Sc2TiIn in Ama2; DFT-r2SCAN; shortest Ti–Ti bond length: 3.01 Å; shortest Sc–In bond length: 3.06 Å; shortest Sc–Ti bond length: 3.07 Å
HfNbAl6 in P4/mmm; DFT-r2SCAN; shortest Al–Al bond length: 2.74 Å; shortest Hf–Al bond length: 2.74 Å; shortest Nb–Al bond length: 2.74 Å
Eu2NiPdGa4 in Amm2; DFT-r2SCAN; shortest Ni–Ga bond length: 2.42 Å; shortest Pd–Ga bond length: 2.59 Å; shortest Eu–Ni bond length: 2.92 Å; shortest Eu–Pd bond length: 2.96 Å
C16H15N3O6 in P1; r2SCAN+rVV10; shortest C–C bond length: 1.37 Å
wurtzite-derived Mg2SbN3 in Cmc21; DFT-r2SCAN; shortest Sb–N bond length: 1.95 Å; shortest Mg–N bond length: 2.07 Å
FePd5Cu2 in Fmm2; DFT-r2SCAN; shortest Pd–Pd bond length: 2.63 Å; shortest Fe–Pd bond length: 2.65 Å; shortest Pd–Cu bond length: 2.65 Å
Tl3TaSeS3 in R3m; r2SCAN+rVV10; shortest Ta–S bond length: 2.27 Å; shortest Ta–Se bond length: 2.43 Å; shortest Tl–S bond length: 3.11 Å
MgAl2Se4 in I-4; r2SCAN+rVV10; shortest Al–Se bond length: 2.39 Å; shortest Mg–Se bond length: 2.57 Å
BaMnCoAs2 in I-4m2; DFT-r2SCAN; shortest Co–As bond length: 2.47 Å; shortest Mn–As bond length: 2.47 Å; shortest Ba–As bond length: 3.46 Å
ZnInMoF6 in P312; r2SCAN+U; shortest Zn–F bond length: 2.04 Å; shortest Mo–F bond length: 2.07 Å; shortest In–F bond length: 2.74 Å
Fe2Pd3 in Cmcm; DFT-r2SCAN; shortest Fe–Pd bond length: 2.58 Å
Rb4Zr6CCl18 in C2/m; r2SCAN+rVV10; shortest Zr–C bond length: 2.29 Å; shortest Zr–Cl bond length: 2.52 Å; shortest Rb–Cl bond length: 3.12 Å
Cu2Zn3(AsO4)4 in P1; DFT-r2SCAN; shortest As–O bond length: 1.64 Å; shortest Cu–O bond length: 1.79 Å; shortest Zn–O bond length: 1.91 Å
C5H3AgBrNO3S in C2/c; r2SCAN+rVV10; shortest C–H bond length: 1.08 Å; shortest C–N bond length: 1.34 Å; shortest C–C bond length: 1.38 Å; shortest O–S bond length: 1.46 Å; shortest C–Br bond length: 1.90 Å; shortest Ag–N bond length: 2.24 Å
RbBa2ReN4 in Pmn21; DFT-r2SCAN; shortest Re–N bond length: 1.81 Å; shortest Ba–N bond length: 2.70 Å; shortest Rb–N bond length: 2.75 Å
Ta7Cu10Ga34 in Cmmm; DFT-r2SCAN; shortest Cu–Ga bond length: 2.48 Å; shortest Ta–Ga bond length: 2.61 Å